Q: What does r2SCAN give for Ba8PdPt2Rh (Cmmm, #65)?
A: The elastic stiffness constant C44 is 11.0 GPa, the elastic stiffness constant C55 is 10.4 GPa and the elastic stiffness constant C66 is 8.8 GPa.

Task: estimate the r2SCAN+rVV10 with HSE06 band edges result for BeO(10-10) deposited on rhombohedral CuAlO2(11-20).
Answer: valence band offset E_v(BeO) − E_v(CuAlO2) -3.15 eV and conduction band offset E_c(BeO) − E_c(CuAlO2) 2.95 eV

Task: estimate the r2SCAN result for Ge2O7Sn2 (C2, #5).
Answer: incompressibility 96 GPa

Q: What does r2SCAN give for Al4Cu3La2Zn (P-4m2, #115)?
A: The EFG V_zz (La) is 6.73 ×10²¹ V/m², the η_Q(La) is 0.23, the magnitude of the La quadrupole coupling constant is 33.5 MHz, the highest zero-field quadrupole resonance frequency of the La nuclei is 7.15 MHz, the EFG V_zz (Zn) is -3.92 ×10²¹ V/m² and the η_Q(Zn) is 0.00.